First-principles data

Crystal	Symmetry	Case	Functional	Remark	Result	measured
CaO4Sc2	Pnma, orthorhombic	holes	r2SCAN + SOC	-	maximum power factor divided by relaxation time at room temperature 9.6 ×10¹⁰ W/(m K² s); maximum power factor divided by relaxation time at 600 K 23 ×10¹⁰ W/(m K² s); maximum power factor divided by relaxation time at 900 K 32 ×10¹⁰ W/(m K² s)	-
In2Te4Zn	I-4, tetragonal	-	GW (G₀W₀@r2SCAN)	-	calculated min. direct gap 1.94 eV; Z_VBM 0.77; quasiparticle renormalization factor Z at the CBM 0.79; calculated energy gap including spin-orbit interaction 1.67 eV; calculated lowest direct energy gap with spin–orbit effects 1.67 eV	smallest direct gap 1.87 eV (reflectivity), band gap 1.4 eV (indirect, photoconductivity)
La5MgSc2	I4mm, tetragonal	neutral antisite Sc on the Mg sublattice (Sc(Mg)), 32-atom cell, from the pure elements	BEEF-vdW	doubtful: it includes the strain energy of another functional's geometry	ΔE_f 0.12 eV	-
C26H22Br2N2O4	P-1, triclinic	-	r2SCAN+rVV10	-	avg. Bader vol. (C) 9.9 Å3; avg. Bader vol. (H) 5.9 Å3; avg. Bader vol. (O) 17.1 Å3; avg. Bader vol. (N) 14.0 Å3; avg. Bader vol. (Br) 35.4 Å3	-
Ba2CoO5Y	P21/c, monoclinic	-	r2SCAN+U	-	5p orbital population per Ba atom (occupied states) 5.9; band center ε_5p − E_VBM of occupied Ba states -11.20 eV; 4d orbital population per Y atom (occupied states) 1.3; band center ε_4d − E_VBM of occupied Y states -2.39 eV; 3d orbital population per Co atom (occupied states) 6.9; band center ε_3d − E_VBM of occupied Co states -4.28 eV	-
Pmmn Cu3Al(100)/Fm-3m Th(110) junction	-	-	r2SCAN+rVV10	-	work of interfacial separation 2.47 J m⁻²; shortest interfacial contact distance 2.69 Å; contact potential difference 1.76 eV	-
CeKSe3Zn	Cmcm, orthorhombic	-	r2SCAN+rVV10	-	electron effective mass m* 15.00 m_e	-
Ag2Al6MoNi	Amm2, orthorhombic	-	MS-PBEl	-	electronic density of states near the Fermi level (within about 0.2 eV) 0.298 states/eV per atom	-
ClPrTe	P4/nmm, tetragonal	electrons	HSE06	-	thermoelectric power at room temperature and a carrier density of 1e+18 cm⁻³ -373 uV/K; thermoelectric power at room temperature and a carrier density of 1e+19 cm⁻³ -185 uV/K; thermoelectric power at room temperature and a carrier density of 1e+20 cm⁻³ -54 uV/K	-
AuNi2Ta2	P4/mbm, tetragonal	-	AM05	-	electronic density of states near the Fermi level (within about 0.2 eV) 0.904 states/eV per atom	-
Ca3Al2As4	C2/c	interstitial Al, in the growth that favours it most	r2SCAN with HSE06 band edges	-	charge-state +3 formation energy (E_F at the VB maximum) 0.36 eV; charge-state +2 formation energy (E_F at the VB maximum) 1.02 eV; charge-state +1 formation energy (E_F at the VB maximum) 1.94 eV; charge-state 0 formation energy (E_F at the VB maximum) 3.10 eV; charge-state -1 formation energy (E_F at the VB maximum) 4.38 eV	-
AlxGa1−xN (x = 0.75)/AlxGa1−xN (x = 0.375) (substrate: AlN(0001))	-	-	HSE06 + SOC	this method failed a lab check: barrier for holes	valence band offset ΔE_v (positive if lower in the second layer) -0.397 eV	-
HfO4Zr	Pc, monoclinic	La-La pair (La(Hf)–La(Hf)), an ordered alloy	HSE06	the host may rearrange around La_Hf–La_Hf(+2); La_Hf–La_Hf can rearrange into a lower defect	magnetic moment (q = +2) 2 μ_B	-
a-Ta0.55La0.18Nb0.16Hf0.11O2.265	-	-	r2SCAN+rVV10	a learned potential made the glass	mass density ρ_m 7.17 g cm⁻³	-
BiF7Si	P21, monoclinic	-	r2SCAN	-	elastic stiffness constant C11 70.3 GPa; elastic stiffness constant C12 36.0 GPa; elastic stiffness constant C13 42.4 GPa; elastic stiffness constant C22 60.0 GPa; elastic stiffness constant C23 19.6 GPa; elastic stiffness constant C33 140 GPa	-
MoO12Se3Y2	P-1, triclinic	antisite Mo on the Y sublattice (Mo(Y)), site 2i at 0.2 0.18 0.17, in the growth that favours it most	r2SCAN with HSE06 band edges	-	charge-state +3 formation energy (E_F at the VB maximum) -1.96 eV; charge-state +2 formation energy (E_F at the VB maximum) -0.83 eV; charge-state 0 formation energy (E_F at the VB maximum) 3.48 eV; charge-state -1 formation energy (E_F at the VB maximum) 6.78 eV; charge-state -2 formation energy (E_F at the VB maximum) 10.78 eV	-
CsLaO3Pd	C2/m, monoclinic	-	r2SCAN	-	b-axis hole mass m_h,b 1.2 m_e; hole eff. mass (c direction) 6.4 m_e	-
La2NiPdP2	P-6m2	-	r2SCAN	-	plasma frequency 2.58 eV; Fermi velocity v_F (rms) 4.45 ×10⁵ m/s; ρ_0 × λ 34.7 ×10⁻¹⁶ Ω m²; ω_p,min 1.37 eV; largest principal value of ω_p 3.01 eV; product of resistivity and electron mean free path along the most favourable axis 26.7 ×10⁻¹⁶ Ω m²	-
Cl6Ge2Mn	C2/m, monoclinic	-	r2SCAN+U+rVV10	-	ΔE_hull 37 meV per atom; crystallographic density D_x 3.25 g cm⁻³	-
B11Li6O22Rb5	C2, monoclinic	-	r2SCAN	-	powder SHG coefficient 0.13 pm/V; maximum SHG coefficient d for parallel pump and harmonic polarizations 0.18 pm/V; Miller's delta 0.050 pm/V	-
N2SeZr2	P63/mmc, hexagonal	holes	r2SCAN + SOC	The undoped crystal's own electrons and holes change the coefficient by 10 μV/K or more up to 10¹⁸ per cm³ at 600 K and up to 10¹⁹ at 900 K, and the second set's often at heavier doping and lower temperature too. Those values hang on the gap, and on giving electrons and holes the same relaxation time. r2SCAN usually makes a gap too narrow	maximum power factor per unit relaxation time (PF/τ) for Seebeck magnitudes ≥ 100 μV/K at room temperature 4.3 ×10¹⁰ W/(m K² s)	-
ZnAu2F8	P21/c	F vacancy, site 4e at 0.07 0.1 0.19	r2SCAN with HSE06 band edges	further charges may be stable	charge-state transition level (0/+) referenced to the VBM 1.52 eV; charge-state transition level (0/+) under the CBM 2.40 eV; charge-state transition level (-/0) referenced to the VBM 3.79 eV; charge-state transition level (-/0) under the CBM 0.13 eV	-
AlCrFeO4	C2/c, monoclinic	-	HSE06	-	calculated bandgap energy 2.84 eV	-
BCoV	P-62m, hexagonal	-	r2SCAN	-	fractional change in magnetic moment per fractional change in volume 0.75; bulk modulus (K) 276 GPa	-
AsKLi2S4	I-42m, tetragonal	-	r2SCAN shifted to the HSE06 gap	-	static index of refraction (electronic only) 2.07; high-frequency dielectric constant 4.29; real refractive index (589 nm) 2.15; birefringence Δn at long wavelengths 0.032; optical birefringence at 589 nm 0.037; V-number 18	-
KRbSn2SO2	C2/m	-	MACE-MPA-0 (machine-learned potential)	-	Voigt–Reuss–Hill shear modulus 10.95 GPa; Young's modulus (Voigt–Reuss–Hill average) 28.09 GPa; maximum zone-centre phonon frequency ω_max of the modelled cell 542.8 cm-1; Poisson's ratio ν_H in the Hill approximation 0.282; longitudinal acoustic velocity (polycrystalline average) 3.124 km s⁻¹; transverse elastic wave velocity in the polycrystal 1.721 km s⁻¹	-
AlGe2InSr	P3m1, trigonal	-	r2SCAN	-	shortest Al–Ge distance 2.65 Å; shortest In–Ge distance 2.65 Å; shortest Sr–Ge distance 3.20 Å	-
A15 IrNb3	-	(110) slab, Nb termination above Ir	r2SCAN	-	work function 3.70 eV	-
Li4O4Ti	Cmcm, orthorhombic	-	r2SCAN	-	volume per atom 9.9 A^3/atom	-
F11OV3	P21, monoclinic	-	HSE06	-	calculated bandgap energy 3.54 eV	-
Ca2MgN4Np	I4/mmm, tetragonal	-	r2SCAN	-	Ca RMS displacement per axis at 0 K 0.042 Å; Mg RMS displacement per axis at 0 K 0.063 Å; Np RMS displacement per axis at 0 K 0.025 Å; N RMS displacement per axis at 0 K 0.058 Å	-
Rb3AlBi2	Ibam	-	r2SCAN+rVV10	-	hole eff. mass (c direction) 0.57 m_e; a-axis hole effective mass 0.83 m_e; b-axis hole mass m_h,b 32 m_e	-